First-principles data

tetragonal AlInNa2S4 (space group #82) was studied in r²SCAN+rVV10, where its elastic constant (C16) equals 0.0 GPa.

orthorhombic AlGaN2 (space group #26) was studied in r2SCAN, where its elastic constant (C11) equals 387 GPa, its elastic constant (C12) equals 136 GPa, its elastic constant (C13) equals 98.8 GPa, its elastic constant (C22) equals 381 GPa, its elastic constant (C23) equals 100 GPa and its elastic constant (C33) equals 404 GPa.

hexagonal AuGe2In3Yb3 (space group #189) was studied in r2SCAN, where its elastic constant (C11) equals 110 GPa, its elastic constant (C12) equals 47.5 GPa, its elastic constant (C13) equals 38.1 GPa, its elastic constant (C33) equals 128 GPa and its elastic constant (C44) equals 47.4 GPa.

Within r2SCAN, monoclinic Ca(OH)2 (calcium dihydroxide) (space group #14) is found to have an elastic constant (C46) of -3.2 GPa.

Cs2S2O8 (space group P21/c) was studied in r2SCAN, where its elastic constant (C46) equals -0.1 GPa.

Within r2SCAN, Zn2InPN4 (space group Pmn21) is found to have an elastic constant (C11) of 313 GPa, an elastic constant (C12) of 135 GPa, an elastic constant (C13) of 108 GPa, an elastic constant (C22) of 287 GPa, an elastic constant (C23) of 92.2 GPa and an elastic constant (C33) of 355 GPa.

Within r²SCAN+rVV10, monoclinic IrLa6Se5 (space group #12) is found to have an elastic constant (C44) of 35.7 GPa.

Within r²SCAN+rVV10, monoclinic GeRbScSe3 (space group #11) is found to have an elastic constant (C11) of 45.1 GPa, an elastic constant (C12) of 13.8 GPa, an elastic constant (C13) of 18.7 GPa, an elastic constant (C22) of 84.1 GPa, an elastic constant (C23) of 15.4 GPa and an elastic constant (C33) of 51.3 GPa.

Within r2SCAN, monoclinic Mn4NbZr (space group #12) is found to have an elastic constant (C11) of 200 GPa, an elastic constant (C12) of 19.1 GPa, an elastic constant (C13) of 51.7 GPa, an elastic constant (C22) of 223 GPa, an elastic constant (C23) of 23.3 GPa and an elastic constant (C33) of 225 GPa.

Within r²SCAN+rVV10, orthorhombic S3SeSnZr (space group #31) is found to have an elastic constant (C44) of 6.8 GPa, an elastic constant (C55) of 8.7 GPa and an elastic constant (C66) of 35.8 GPa.

Within r2SCAN, Ba2GeSi (space group Amm2) is found to have an elastic constant (C11) of 67.1 GPa, an elastic constant (C12) of 17.0 GPa, an elastic constant (C13) of 14.8 GPa, an elastic constant (C22) of 70.5 GPa, an elastic constant (C23) of 26.7 GPa and an elastic constant (C33) of 52.1 GPa.

Within r²SCAN+rVV10, triclinic C11H10Cu2I2N2S (space group #2) is found to have an elastic constant (C44) of 5.8 GPa, an elastic constant (C55) of 9.3 GPa, an elastic constant (C66) of 6.3 GPa, an elastic constant (C14) of 2.9 GPa, an elastic constant (C15) of 16.9 GPa and an elastic constant (C16) of 4.4 GPa.

hexagonal NiS8Ta4 (space group #194) was studied in r2SCAN, where its elastic constant (C11) equals 230 GPa, its elastic constant (C12) equals 66.9 GPa, its elastic constant (C13) equals 26.0 GPa, its elastic constant (C33) equals 118 GPa and its elastic constant (C44) equals 42.9 GPa.

Within r2SCAN, monoclinic Bi4Ni3 (space group #12) is found to have an elastic constant (C44) of 38.5 GPa, an elastic constant (C55) of 34.2 GPa, an elastic constant (C66) of 32.5 GPa, an elastic constant (C15) of -11.5 GPa, an elastic constant (C25) of 0.5 GPa and an elastic constant (C35) of 3.7 GPa.

tetragonal BeCdSe2 (space group #122) was studied in r2SCAN, where its elastic constant (C11) equals 96.8 GPa, its elastic constant (C12) equals 51.7 GPa, its elastic constant (C13) equals 50.6 GPa, its elastic constant (C33) equals 78.8 GPa, its elastic constant (C44) equals 39.5 GPa and its elastic constant (C66) equals 39.3 GPa.

monoclinic N3O2Ti8 (space group #12) was studied in r2SCAN (remark: elastically unstable), where its elastic constant (C46) equals -49.7 GPa.